With r2SCAN, we obtain for orthorhombic Mn-Pt-Cu compound Mn₅Pt₆Cu [Immm, no. 71] a mean Bader charge (Mn) of 0.97 e, a mean Bader charge (Pt) of -0.86 e and a mean Bader charge (Cu) of 0.27 e.

Calculations on Na2TbYSe4 [P2/m] with r²SCAN+rVV10 yield a mean Bader charge (Na) of 0.86 e, a mean Bader charge (Tb) of 1.88 e, a mean Bader charge (Y) of 1.97 e and a mean Bader charge (Se) of -1.39 e.